Simulation summary

Q: What does r2SCAN meta-GGA give for Nowotny chimney-ladder Tc4Si7?
A: The electron effective mass is 1.60 m₀.